{"formula": "KCuZrSe3", "sg": "Cmcm", "xc": "PBE", "cell volume (24 atoms) [Å³]": 599.0}
{"formula": "Rh3Ni4", "sg": "I4/mmm", "xc": "r2SCAN", "volume of the conventional unit cell [Å³]": 170.4, "number of atoms in the cell": 14}
{"formula": "Ac2AgIn", "sg": "Fm-3m", "xc": "r2SCAN", "conventional cell volume [Å³]": 531.2, "number of formula units Z": 4}
{"formula": "ZrSnO4", "sg": "I41/a", "xc": "rigid-ion Morse (force field)", "unit cell volume (Z = 4) [Å³]": 270.6}
{"formula": "Cu2CdGeSe3S", "sg": "Cm", "xc": "HSE06", "unit cell volume (16 atoms) [Å³]": 360.3, "volume per atom [Å³]": 22.52}
{"formula": "Zn2AlO2(AsO4)", "sg": "Aem2", "xc": "r2SCAN+rVV10", "volume of the conventional unit cell [Å³]": 832.0, "number of atoms in the cell": 80}
{"formula": "CdAlBiSe", "sg": "R3m", "xc": "LDA", "cell volume (hexagonal axes) [Å³]": 346.3, "number of formula units Z": 3, "volume per atom [Å³]": 28.86}
{"formula": "V2Co3Ni", "sg": "C2", "xc": "TM", "remark": "doubtful", "cell volume (12 atoms) [Å³]": 133.4}
{"formula": "Ti2Co2In", "sg": "Immm", "xc": "r2SCAN", "unit cell volume (10 atoms) [Å³]": 150.6}
{"formula": "CaCd2PdPt", "sg": "Cmcm", "xc": "HSEsol", "volume of the conventional unit cell (20 atoms) [Å³]": 420.3, "volume per atom [Å³]": 21.01}
{"formula": "CdTeSe2", "sg": "C2/m", "xc": "LDA", "volume of the unit cell (8 atoms) [Å³]": 198.3}
{"formula": "SrCu", "sg": "Cmcm", "xc": "SevenNet-0 (machine-learned potential)", "unit-cell volume (Z = 4) [Å³]": 227.0}
{"formula": "MgTaVO6", "sg": "Cm", "xc": "HSE06", "unit cell volume [Å³]": 210.8, "number of atoms in the cell": 18, "volume per atom [Å³]": 11.71}
{"formula": "Mg3Zn3P4", "sg": "P-43m", "xc": "r2SCAN", "unit cell volume [Å³]": 193.9, "number of formula units Z": 1}
{"formula": "Hf5ZrCN5", "sg": "Cm", "xc": "PBEsol", "unit cell volume (24 atoms) [Å³]": 278.9}
{"formula": "Ge4SSe3", "sg": "R-3m", "xc": "HSE06", "unit-cell volume (hexagonal axes) [Å³]": 519.8, "number of formula units Z": 3, "volume per atom [Å³]": 21.66}
{"formula": "LuMnCo", "sg": "Imma", "xc": "r2SCAN", "unit-cell volume (Z = 4) [Å³]": 193.0}
{"formula": "CoTiO3", "sg": "R32", "xc": "r2SCAN", "unit cell volume (hexagonal axes, 30 atoms) [Å³]": 306.0}
{"formula": "Ti2Ag", "sg": "I4/mmm", "xc": "LDA", "volume of the unit cell (6 atoms) [Å³]": 96.00}
{"formula": "Li2Mn3O6", "sg": "C2/m", "xc": "r2SCAN", "volume of the unit cell (Z = 2) [Å³]": 214.7, "volume per atom [Å³]": 9.760}
{"formula": "In5Ga2As7", "sg": "R3m", "xc": "PET-OMAD-S (machine-learned potential)", "unit cell volume (hexagonal axes) [Å³]": 1122, "number of formula units Z": 3, "volume per atom [Å³]": 26.71}
{"formula": "Hf5Te6", "sg": "P-3m1", "xc": "r2SCAN+rVV10", "unit cell volume (11 atoms) [Å³]": 273.7}
{"formula": "WNbCN", "sg": "Pm", "xc": "r2SCAN", "unit cell volume [Å³]": 92.72, "number of atoms in the cell": 8, "volume per atom [Å³]": 11.59}
{"formula": "LiCu2SbS4", "sg": "I-42m", "xc": "HSE06", "conventional cell volume (16 atoms) [Å³]": 326.6}